Calculated properties

compound	space group	functional	result
LiAgCuBr4	Imma	r2SCAN+U+rVV10	E_hull 49 meV per atom; Fermi-level density of states 0.09 per eV per atom; band-structure Sommerfeld coefficient γ_band 1.47 mJ/(mol K²); ρ 5.11 g/cc
Ti4GeSe8	R-3m	DFT-r2SCAN	E_hull 73 meV per atom; cohesive energy 4.42 eV/atom; Fermi-level density of states 0.47 per eV per atom; band-structure Sommerfeld coefficient γ_band 14.6 mJ/(mol K²); ρ 5.02 g/cc
YSi	P21/m	DFT-PBEsol	mean coefficient of linear thermal expansion at room temperature 8.695 ppm/K; Gruneisen gamma at room temperature 1.375; C_P(T = 300 K) 46.66 J/(mol K); S at 298.15 K 55.82 J/(mol K)
Sn4AsTeSe2	P2/m	r2SCAN+rVV10	E_hull 68 meV per atom; cohesive energy 3.37 eV/atom; Fermi-level density of states 0.33 per eV per atom; band-structure Sommerfeld coefficient γ_band 6.24 mJ/(mol K²); ρ 6.44 g/cc; E_form (SOC) -0.256 eV/atom